Q: What does GW (G0W0 from r2SCAN) give for Cd4Sn5GeO16 (space group P-1, no. 2)?
A: The theoretical widest gap in the density of states around EF is 2.497 eV and the theoretical gap between the highest occupied and lowest unoccupied levels is 2.497 eV.

Task: estimate the HSE06 result for a neutral O interstitial in Rb3PoH (space group R-3m) (35-atom cell).
Answer: theoretical widest gap in the density of states around EF 1.875 eV and theoretical gap between the highest occupied and lowest unoccupied levels 1.875 eV

Q: What does r2SCAN give for an arsenic substitutional on antimony (site 1 of 3) in Al2PSb (space group Cm, no. 8) (with 5.56% arsenic)?
A: The theoretical widest gap in the density of states around EF is 1.083 eV and the theoretical gap between the highest occupied and lowest unoccupied levels is 1.083 eV.

Task: estimate the HSE06 result for N substituting for O (next to 2 Ca and 2 Hf) in orthorhombic CaHfO3 (space group Pnma) (1 in 24).
Answer: theoretical widest gap in the density of states around EF 2.806 eV, theoretical gap between the highest occupied and lowest unoccupied levels 2.446 eV, net spin magnetisation per cell 1 Bohr magnetons and largest single-site spin moment (m_max) 0.712 Bohr magnetons

Task: estimate the r2SCAN result for Rh substituting for Zn in zinc-blende ZnS (space group F-43m) (3.7% Rh).
Answer: theoretical widest gap in the density of states around EF 1.033 eV and theoretical gap between the highest occupied and lowest unoccupied levels 1.033 eV
Measurements on undoped ZnS (β, F-43m) find a band gap of 3.6 eV (0 K).

Q: What does HSE06 give for CdB2GeO6 (space group R-3, no. 148)?
A: The theoretical widest gap in the density of states around EF is 5.460 eV and the theoretical gap between the highest occupied and lowest unoccupied levels is 5.460 eV.

Q: What does HSE06 give for HgZn3S4 (space group Pm)?
A: The theoretical widest gap in the density of states around EF is 2.222 eV and the theoretical gap between the highest occupied and lowest unoccupied levels is 2.222 eV.

Q: What does r2SCAN0 give for a silicon substitutional on bismuth in MnBiSe2I (space group C2/m, no. 12) (with 25% silicon) (remark: not the ground state)?
A: The theoretical widest gap in the density of states around EF is 2.517 eV, the theoretical gap between the highest occupied and lowest unoccupied levels is 2.517 eV, the net spin magnetisation per cell is 19 Bohr magnetons and the largest single-site spin moment (m_max) is 4.573 Bohr magnetons.